Computed values

Ag2Ga2Y in No. 69 by HSEsol -> unit cell volume 383.2 Å³, number of formula units Z 4
Bi7O18Ta3 in No. 1 by HSE06 -> unit-cell volume (Z = 2) 829.4 Å³, volume per atom 14.81 Å³
LiNa2Rh3S6 in No. 148 by HSE06 -> unit cell volume (hexagonal axes) 615.5 Å³, number of atoms in the cell 36
Ge2MgSe5 in No. 63 by r2SCAN+rVV10 -> volume of the unit cell 855.4 Å³, number of formula units Z 4, volume per atom 26.73 Å³
Al2Sb4SnZn in No. 121 by PBEsol -> unit cell volume 481.3 Å³, number of formula units Z 2
AlPt2Ta in No. 25 by PBEsol -> conventional cell volume 61.60 Å³, number of atoms in the cell 4
Co4Ni5 in I4/m by r2SCAN -> cell volume (Z = 2) 192.6 Å³, volume per atom 10.70 Å³
W2MoSe6 in P3m1 by r2SCAN+rVV10 -> unit cell volume 191.6 Å³, number of atoms in the cell 9
AlAs3Sc2 in No. 187 by PET-OMat-S (machine-learned potential) -> conventional cell volume 122.6 Å³, number of atoms in the cell 6, volume per atom 20.44 Å³
farringtonite Mg3O8P2 by r2SCANh -> volume of the conventional unit cell (26 atoms) 314.6 Å³
Ga2(SeO4)3 in R-3 by HSE06 -> conventional cell volume (hexagonal axes) 1410 Å³, number of formula units Z 6
I4RbSTa in No. 5 by PBEsol -> unit cell volume (Z = 2) 510.1 Å³
InO8RhV2 in No. 12 by r2SCAN -> cell volume V 305.3 Å³, number of formula units Z 2
GeNi in No. 129 by LAK -> cell volume V (Z = 2) 53.88 Å³
N3V2W in No. 143 by PBEsol -> unit cell volume (Z = 2) 115.5 Å³
CsOSe2U in No. 11 by r2SCAN+rVV10 -> cell volume 311.9 Å³, number of atoms in the cell 10